First-principles data

Task: estimate the r²SCAN+D3(BJ) result for an ultrathin sheet of TiMoSe4 (C2/m, no. 12) (1 layer thick).
Answer: cleaving energy 0.45 J m⁻²